First-principles data

Calculations on sellaite (magnesium difluoride) with DFT (r2SCAN) yield a valence-band hole effective mass within the ab plane of 3.1 m0 and a hole effective mass along c of 3.7 m0.
Calculations on C12H11Cl3N3Ru [P-1] with r2SCAN+rVV10 yield a hole effective mass at 3° from [101] of 8.6 m0, an effective mass of holes at 27° to the bc-plane normal of 13 m0 and an effective hole mass at 4 degrees from the direction perpendicular to the a–c plane of 46 m0.
With DFT (r2SCAN), we obtain for Cs2SrPuO4 [P2/m] a hole effective mass at 6° from [10−1] of 6.1 m0.
Calculations on carbonyl sulphide (COS) [R3m] with r2SCAN+rVV10 yield a valence-band hole effective mass within the ab plane of 3.5 m0 and a hole effective mass along c of 4.3 m0.
With r2SCAN+U+rVV10, we obtain for VRe2O9 [Cmc21] an effective mass of holes in the a direction of 41 m0.
With DFT (r2SCAN), we obtain for NaF2 [Immm] an effective hole mass parallel to b of 0.62 m0, a hole effective mass along c of 9.7 m0 and an effective mass of holes in the a direction of 11 m0.
Calculations on CdBeS2 [Pna21] with DFT (r2SCAN) yield an effective mass of holes in the a direction of 0.68 m0, an effective hole mass parallel to b of 1.2 m0 and a hole effective mass along c of 1.8 m0.
With r2SCAN+rVV10, we obtain for CaBi2S4 [Pnma] a hole effective mass along c of 0.40 m0, an effective mass of holes in the a direction of 1.9 m0 and an effective hole mass parallel to b of 3.1 m0.
Calculations on Al2AsSe4 [P4/nnc] with r2SCAN+rVV10 yield a valence-band hole effective mass within the ab plane of 1.2 m0 and a hole effective mass along c of 4.4 m0.
With r2SCAN+rVV10, we obtain for Tl2NpCl4F2 [C2/m] a mh at 2° to [001] of 18 m0 and an effective hole mass parallel to b of 33 m0.
With r2SCAN+rVV10, we obtain for K2NaSbSe4 [I-42m] a valence-band hole effective mass within the ab plane of 1.6 m0 and a hole effective mass along c of 1.4 m0.
With DFT (r2SCAN), we obtain for CaGe7N10 [Pc] a mh* normal to the bc plane of 6.9 m0, an effective hole mass parallel to b of 9.8 m0 and a hole effective mass along c of 23 m0.
Calculations on Sn4OS3 [Pmn21] with r2SCAN+rVV10 yield a hole effective mass along c of 0.28 m0, an effective hole mass parallel to b of 0.59 m0 and an effective mass of holes in the a direction of 1.6 m0.
With DFT (r2SCAN), we obtain for Rb2NaAl3F12 [P21/m] an effective hole mass parallel to b of 20 m0 and an effective mass of holes at 22° to the bc-plane normal of 28 m0.
With DFT (r2SCAN), we obtain for Cd2P3Cl [C2/c] a mh at 4° to [001] of 0.41 m0, an effective hole mass parallel to b of 0.75 m0 and an effective mass of holes at 4° to the bc-plane normal of 0.78 m0.
Calculations on BaMgAsH [P3m1] with DFT (r2SCAN) yield a valence-band hole effective mass within the ab plane of 0.58 m0 and a hole effective mass along c of 1.4 m0.
With r2SCAN+rVV10, we obtain for In4As3P [Pmm2] an effective mass of holes in the a direction of 0.30 m0, a hole effective mass along c of 0.46 m0 and an effective hole mass parallel to b of 0.67 m0.
With DFT (r2SCAN), we obtain for CsBaB3O6 [P321] a valence-band hole effective mass within the ab plane of 1.7 m0 and a hole effective mass along c of 6.5 m0.
With r2SCAN+rVV10, we obtain for Cs2Ag2NpTe4 [C2/m] an effective hole mass parallel to b of 0.38 m0 and an effective mass of holes in the a direction of 4.1 m0.
Calculations on CsPrS2 [P63/mmc] with r2SCAN+rVV10 yield a valence-band hole effective mass within the ab plane of 1.2 m0 and a hole effective mass along c of 6.2 m0.
Calculations on SrCoNpO5 [C2/c] with r2SCAN+U yield a hole effective mass at 14° from [101] of 3.4 m0 and a hole mass transverse to that direction of 3.0 m0.
Calculations on Na3Cr3TiO8 [R-3m] with r2SCAN+U yield a valence-band hole effective mass within the ab plane of 3.9 m0 and a hole effective mass along c of 8.4 m0.
With DFT (r2SCAN), we obtain for InNbF6 [R-3] a valence-band hole effective mass within the ab plane of 2.2 m0 and a hole effective mass along c of 1.2 m0.
Calculations on NiB4O7 [P6522] with r2SCAN+U yield a valence-band hole effective mass within the ab plane of 21 m0.